DFT results

r2SCAN shifted to the HSE06 gap predicts that MgCdO2 [Cm] has a principal refractive index at 589 nm (24° from a) of 1.99, a n at 589 nm along the indicatrix axis 14° from the crystallographic c axis of 2.01 and a refractive index nb at 589 nm of 2.01.
r2SCAN gives NiP2Zr [#129] a PDOS(EF) of zirconium 4d orbitals per eV per atom of Zr of 0.20, a PDOS(EF) of nickel 3d orbitals per eV per atom of Ni of 0.34 and a PDOS(EF) of phosphorus 3p orbitals per eV per atom of P of 0.18.